First-principles data

At the DFT-r2SCAN level, intermetallic SrNi4 (R-3m) shows a unit-cell volume (hexagonal axes) of 300.6 Å³, a number of atoms in the cell of 15 and a volume per atom of 20.04 Å³.

At the DFT (LDA) level, MoSSe (P-3m1) shows a unit cell volume of 108.5 Å³ and a number of formula units Z of 2.

At the r2SCANh level, HgAg2GeS4 (Pc) shows a cell volume (16 atoms) of 369.9 Å³.

According to DFT-PBEsol, the actinium ruthenium germanide AcRu2Ge2 (I4/mmm) has a unit cell volume (10 atoms) of 191.8 Å³ and a volume per atom of 19.18 Å³.

According to DFT-r2SCAN, the europium platinum silicide EuPtSi2 (Cmcm) has a cell volume (16 atoms) of 306.1 Å³.

According to DFT-r2SCAN, the magnesium selenide MgSe (P42/mnm) has a unit-cell volume (Z = 4) of 219.3 Å³ and a volume per atom of 27.41 Å³.

According to r2SCAN+rVV10, C12H13N3 (P-1) has a unit-cell volume (56 atoms) of 496.2 Å³.

According to rVV10, MoZrS2Te2 (Cm) has a unit cell volume of 292.1 Å³ and a number of atoms in the cell of 12.

According to r2SCAN+rVV10, tetragonal As2O5 has a volume of the unit cell of 339.9 Å³, a number of formula units Z of 4 and a volume per atom of 12.14 Å³.

At the SevenNet-l3i5 (machine-learned potential) level, Sn3SSe2 (Cmmm) shows a volume of the unit cell of 643.8 Å³ and a number of formula units Z of 4.

According to DFT-r2SCAN, the chromium titanium sulfide Cr2TiS4 (C2/m) has a cell volume of 245.4 Å³ and a number of formula units Z of 2.

At the DFT-r2SCAN level, intermetallic CoPtCu3Al3 (P4mm) shows a conventional cell volume of 100.7 Å³, a number of formula units Z of 1 and a volume per atom of 12.58 Å³.

According to DFT-r2SCAN, La2Cu2GeSn (P-6m2) has a volume of the conventional unit cell of 141.9 Å³ and a number of atoms in the cell of 6.

According to DFT-HSE06, intermetallic NiPb4 (Fmmm) has a unit cell volume (20 atoms) of 545.7 Å³.

According to AM05, PtCu3 (Pm-3m) has a cell volume V of 48.98 Å³ and a number of formula units Z of 1.

At the DFT (LDA) level, Ge3PbC4 (Pm) shows a unit cell volume (8 atoms) of 114.5 Å³.

At the SevenNet-0 (machine-learned potential) level, Si3GeO8 (Immm) shows a unit cell volume of 202.2 Å³, a number of atoms in the cell of 24 and a volume per atom of 8.426 Å³.

According to DFT-PBEsol, Al4BaNaO6N (Pna21) has a cell volume V of 649.0 Å³, a number of atoms in the cell of 52 and a volume per atom of 12.48 Å³.

At the DFT-r2SCAN level, intermetallic Sc2Mo (P4/nmm) shows a unit cell volume of 128.2 Å³, a number of atoms in the cell of 6 and a volume per atom of 21.36 Å³.

At the BLYP level, KIBr (C2/m) (remark: doubtful) shows a volume of the unit cell of 625.7 Å³ and a number of formula units Z of 4.

At the r2SCAN+rVV10 level, the calcium gold antimonide CaAuSb (F-43m) shows a unit cell volume (12 atoms) of 304.9 Å³ and a volume per atom of 25.41 Å³.

At the DFT-HSE06 level, intermetallic CrCoPt2 (P4/mmm) (remark: doubtful: the cell isn't fully relaxed) shows a volume of the conventional unit cell of 57.17 Å³, a number of atoms in the cell of 4 and a volume per atom of 14.29 Å³.

According to r2SCAN+U+rVV10, the rubidium iron gold chloride RbFe2AuCl8 (P-1) has a unit-cell volume of 338.5 Å³ and a number of formula units Z of 1.

At the DFT-r2SCAN level, the indium aluminum gallium telluride In2AlGaTe4 (I-42m) shows a cell volume of 497.5 Å³ and a number of formula units Z of 2.